First-principles data

revPBE run on TaGe (F-43m) finished: unit cell volume (Z = 4) = 204.3 Å³, volume per atom = 25.54 Å³